Calculated properties

| Crystal | Symmetry | Functional | Result |
|---|---|---|---|
| Sc6P5Se | C2/m | r2SCAN meta-GGA | C44 83.0 GPa; C55 82.8 GPa; C66 71.1 GPa; C15 -16.4 GPa; C25 17.0 GPa; C35 0.0 GPa |
| FePd₂Au | P4/mmm, tetragonal | r2SCAN meta-GGA | C11 234 GPa; C12 129 GPa; C13 156 GPa; C33 241 GPa; C44 95.9 GPa; C66 73.4 GPa |
| Li₄GeO₄ | Cmcm, orthorhombic | r2SCAN meta-GGA | C44 58.6 GPa; C55 50.7 GPa; C66 47.2 GPa |
| CaCoIr | Imma | r2SCAN meta-GGA | C44 61.1 GPa; C55 63.0 GPa; C66 40.0 GPa |
| spinel CuRh₂S₄ | - | r2SCAN meta-GGA | C11 180 GPa; C12 90.4 GPa; C44 31.5 GPa |
| K2Co3S4 | Fmmm | r2SCAN meta-GGA | C11 90.2 GPa; C12 39.2 GPa; C13 10.4 GPa; C22 93.7 GPa; C23 13.0 GPa; C33 31.7 GPa |
| NaSi | C2/c, monoclinic | r2SCAN meta-GGA | C11 41.5 GPa; C12 12.7 GPa; C13 15.3 GPa; C22 25.0 GPa; C23 20.6 GPa; C33 45.8 GPa |
| Rb₂Ba₆Sb₅HO | I4/mcm, tetragonal | r²SCAN+rVV10 | C11 56.2 GPa; C12 14.9 GPa; C13 17.6 GPa; C33 39.4 GPa; C44 18.2 GPa; C66 15.8 GPa |
| Fe₆O₅F₇ | P1, triclinic | r²SCAN+U | C24 -16.7 GPa; C25 -10.2 GPa; C26 -7.8 GPa; C34 -14.1 GPa; C35 -4.8 GPa; C36 -4.0 GPa |
| Mn₃Cr₂Sn(PO₄)₆ | P1, triclinic | r²SCAN+U | C24 -19.0 GPa; C25 -9.3 GPa; C26 -6.8 GPa; C34 -11.7 GPa; C35 -7.7 GPa; C36 -11.3 GPa |
| Ag₂HfAs₂O₆ | C2/m, monoclinic | r2SCAN meta-GGA | C46 6.7 GPa |
| La₂PtGa | P2₁/m, monoclinic | r2SCAN meta-GGA | C44 22.1 GPa; C55 11.6 GPa; C66 26.4 GPa; C15 1.1 GPa; C25 6.8 GPa; C35 8.1 GPa |